Simulation summary

- Ni$_{2}$Pd$_{2}$Co$_{3}$Mn (P$\bar{4}$m2): DFT (r2SCAN) (remark: another spin order may be lower) net moment 11.67 μB/formula unit
- Cr$_{2}$Si$_{2}$O$_{7}$ (C2/m): r2SCAN+U+rVV10 magnetic moment 0.00 μB per formula unit
- RuCo6Zn (P4/mmm): SCAN+rVV10 (remark: another spin order may be lower) magnetic moment per formula unit 11.75 μB
- Pb$_{3}$Hg$_{3}$Ho$_{2}$ (Pmmm): DFT (r2SCAN) (remark: 4f moments left out) net magnetic moment 0.00 μB/formula unit
- TlCuThSe3 (Cmcm): r2SCAN+rVV10 magnetic moment 0.00 μB/formula unit
- Co2TiSnO6 (R3): DFT-LDA (remark: another spin order may be lower) total spin moment 6.00 μB/formula unit
- Ti$_{2}$V$_{3}$Se$_{7}$Te$_{3}$ (P3m1): vdW-DF2 (remark: another spin order may be lower) total magnetic moment 3.11 μB/formula unit
- Fe$_{2}$Ba$_{2}$As$_{4}$O$_{11}$ (I4/mcm): r2SCAN+U total spin moment 0.00 μB/formula unit
- MnLi$_{2}$SiSe$_{4}$ (I$\bar{4}$2m): hybrid DFT (HSE06) (remark: another spin order may be lower) total magnetic moment 5.00 μB per formula unit
- Co$_{2}$BaP$_{2}$O$_{8}$ (R$\bar{3}$): DFT (PBE) magnetic moment 6.00 μB/formula unit
- Ti$_{3}$Cl$_{2}$ (P$\bar{3}$m1): rev-vdW-DF2 total magnetic moment 0.00 μB/formula unit
- NiCrHf$_{2}$ (P4/mmm): DFT (PBEsol) total spin moment 0.51 μB/formula unit
- VW2C2 (R-3m): DFT (r2SCAN) magnetic moment 0.00 μB/formula unit
- ZrNi2RuBe2 (Cmmm): DFT (r2SCAN) net magnetic moment 0.00 μB/formula unit
- RuRh5Pd4Al8Ge2 (I-4m2): DFT (r2SCAN) total magnetic moment per formula unit 0.00 μB
- SnTi$_{9}$S$_{16}$ (P$\bar{3}$m1): DFT (r2SCAN) magnetic moment 0.00 μB per formula unit
- NiCoTi$_{4}$ (F$\bar{4}$3m): DFT (r2SCAN) net moment 0.69 μB/formula unit
- ScTlTe$_{2}$ (R$\bar{3}$m): r2SCAN+rVV10 magnetic moment 0.00 μB/formula unit
- Tc$_{4}$MoSi$_{3}$ (C2/m): DFT (r2SCAN) total spin moment 0.00 μB/formula unit
- Rb2ZnPdF6 (I4/m): DFT (r2SCAN) net moment 0.00 μB/formula unit
- WNbNa$_{2}$O$_{5}$N (Pc): DFT (r2SCAN) magnetic moment 0.00 μB/formula unit
- Ag2Al2Te3S (C2): r2SCAN+rVV10 total magnetic moment 0.00 μB per formula unit
- TlAlSi2P4 (P-42m): r2SCAN+rVV10 net moment 0.00 μB/formula unit
- Fe$_{2}$B (I4/mcm): WC total magnetic moment 3.19 μB/formula unit